Simulation summary

compound; symmetry; method; result
Nb4VC4; I4/m; MACE-MPA-0 (machine-learned potential); "Hill shear modulus 132.8 GPa; Young's modulus (Voigt–Reuss–Hill average) 333.4 GPa; C11 385.8 GPa; C12 124.2 GPa; C13 122.1 GPa; C33 561.6 GPa"
scandium indium sulfide ScInS2; R3m; SG4; "Hill shear modulus 30.50 GPa; Young's modulus (Voigt–Reuss–Hill average) 76.57 GPa; C11 92.27 GPa; C12 28.24 GPa; C13 27.87 GPa; C33 119.4 GPa"
silver iron antimonide AgFeSb; P4/nmm; PET-OMat-S (machine-learned potential); "Hill shear modulus 25.26 GPa; Young's modulus (Voigt–Reuss–Hill average) 68.34 GPa; C11 113.7 GPa; C12 70.71 GPa; C13 48.93 GPa; C33 131.9 GPa"
sodium calcium lead chloride Na2CaPbCl6; R3; PET-OMat-S (machine-learned potential); "Hill shear modulus 9.24 GPa; Young's modulus (Voigt–Reuss–Hill average) 24.47 GPa; C11 35.06 GPa; C12 18.26 GPa; C13 17.62 GPa; C33 31.65 GPa"
Nb3TaO8; Pmmm; MACE-MPA-0 (machine-learned potential); "Hill shear modulus 71.85 GPa; Young's modulus (Voigt–Reuss–Hill average) 195.1 GPa; ν (Hill average) 0.357; aggregate compressional wave velocity V_P 6.970 km s⁻¹; transverse elastic wave velocity in the polycrystal 3.282 km s⁻¹; θ_D from the mean sound velocity 477.8 K"
Sc2CuIn; P4/mmm; PET-MAD-S 1.6 (machine-learned potential); "Hill shear modulus 39.61 GPa; Young's modulus (Voigt–Reuss–Hill average) 101.2 GPa; C11 121.0 GPa; C12 44.64 GPa; C13 63.19 GPa; C33 100.4 GPa"
rubidium iridium sulfide RbIrS2; P-3m1; PET-MAD-S 1.6 (machine-learned potential); "Hill shear modulus 37.06 GPa; Young's modulus (Voigt–Reuss–Hill average) 94.55 GPa; C11 132.5 GPa; C12 46.60 GPa; C13 38.62 GPa; C33 120.5 GPa"
PbTa2O6; P4/mmm; PBEsol; "Hill shear modulus 92.89 GPa; Young's modulus (Voigt–Reuss–Hill average) 243.7 GPa; C11 438.7 GPa; C12 77.30 GPa; C13 126.5 GPa"